Simulation summary

Within vdW-DF-cx, SnS [#62] is found to have a unit cell volume (8 atoms) of 189.4 Å³ and a volume per atom of 23.68 Å³.

BaTeS2 [#99] was studied in PET-OMAD-S (machine-learned potential), where its unit cell volume (4 atoms) equals 109.5 Å³.

AlTlPAs [#160] was studied in HSE06, where its unit cell volume (hexagonal axes, 24 atoms) equals 600.1 Å³.

Al7ZnSc3Ge [#63] was studied in r²SCAN, where its unit cell volume (48 atoms) equals 821.3 Å³ and its volume per atom equals 17.11 Å³.

Within r²SCAN0, Sn2TlKBr6 [#146] (remark: doubtful: it relaxed to a cell whose proportions differ from the given one's by over 8%) is found to have a conventional cell volume (hexagonal axes) of 1175 Å³, a number of formula units Z of 3 and a volume per atom of 39.16 Å³.

Within GGA-PBEsol, ZrMnP [Pnma] is found to have a unit cell volume (Z = 4) of 169.6 Å³.

MgLi2F4 [#74] was studied in r²SCAN, where its unit cell volume (Z = 4) equals 279.7 Å³ and its volume per atom equals 9.990 Å³.

SbP3 [R3] was studied in r²SCAN, where its volume of the conventional unit cell (hexagonal axes, 12 atoms) equals 276.4 Å³.

LuPd3 [Pm-3m] was studied in MACE-MPA-0 (a learned potential that was trained on PBE), at its own relaxed structure and not DFT's, where its unit cell volume equals 69.40 Å³, its number of formula units Z equals 1 and its volume per atom equals 17.35 Å³.

Ga3N2P [#186] was studied in MACE-MPA-0 (machine-learned potential), where its unit cell volume (Z = 2) equals 172.8 Å³.

Zn6AgZr [#123] was studied in GGA-PBEsol, where its unit cell volume (8 atoms) equals 122.2 Å³.

BaSi2O5 [#12] was studied in GGA-PBE, where its unit cell volume (Z = 6) equals 563.1 Å³.

Within r²SCAN, Pd2CdCuO4 [#131] is found to have a volume of the conventional unit cell of 183.8 Å³, a number of atoms in the cell of 16 and a volume per atom of 11.49 Å³.

Within GGA-PBEsol, Ta2LuLaO8 [#5] is found to have a cell volume V (Z = 2) of 303.3 Å³ and a volume per atom of 12.64 Å³.

Within PET-OMat-S (machine-learned potential), Al2Cu6Nb3Ti [#164] is found to have a volume of the unit cell (12 atoms) of 173.7 Å³.

triclinic RuP4 was studied in revPBE+D3, where its volume of the unit cell (Z = 3) equals 224.4 Å³.

Within GGA-PBEsol, Ti3Al5 [Pmmm] is found to have a unit cell volume (Z = 1) of 125.1 Å³.

Within HSE06, ZnMg2SSeTe [#5] is found to have a conventional cell volume (24 atoms) of 625.5 Å³.

Ag3NiBa2Si2 [#156] was studied in r²SCAN+rVV10, where its conventional cell volume equals 187.6 Å³ and its number of formula units Z equals 1.

Sb3O5F4 [#15] was studied in r²SCAN+rVV10, where its volume of the conventional unit cell equals 637.9 Å³ and its number of formula units Z equals 4.

Zn6WO8 [Fm-3m] was studied in LDA, where its unit cell volume equals 625.8 Å³, its number of atoms in the cell equals 60 and its volume per atom equals 10.43 Å³.

stannite ZnCu2SiTe4 [#121] was studied in r²SCAN, where its unit cell volume equals 425.4 Å³, its number of formula units Z equals 2 and its volume per atom equals 26.59 Å³.

SiTeSe [#14] was studied in r²SCAN+D4, where its unit-cell volume (Z = 4) equals 374.3 Å³.

SrGe2I6 [#12] was studied in rev-vdW-DF2, where its unit-cell volume (18 atoms) equals 704.0 Å³.

Al2Ru3Si [#164] was studied in PW91, where its cell volume (6 atoms) equals 78.93 Å³.

Within rev-vdW-DF2, MoNa3O4Cl [#129] is found to have a volume of the unit cell of 299.7 Å³, a number of formula units Z of 2 and a volume per atom of 16.65 Å³.

Within PBE+U, Mn2Gd2O7 [#227] is found to have a cell volume V of 1040 Å³ and a number of atoms in the cell of 88.

graphite (C) [#194] was studied in LDA, where its unit cell volume equals 34.30 Å³ and its number of atoms in the cell equals 4.

Within r²SCAN+rVV10, MgSnSe3 [P42/mnm] is found to have a conventional cell volume (Z = 4) of 593.2 Å³.

HgCa2N2 [#139] was studied in r²SCAN+rVV10, where its volume of the unit cell (10 atoms) equals 168.8 Å³ and its volume per atom equals 16.88 Å³.

Within N12, IrPd3GeSi3 [#146] is found to have a volume of the unit cell (hexagonal axes) of 335.7 Å³, a number of atoms in the cell of 24 and a volume per atom of 13.99 Å³.

Within GGA-PBE, Mg2PbZnTe4 [R3m] is found to have a cell volume V (hexagonal axes) of 869.0 Å³ and a number of atoms in the cell of 24.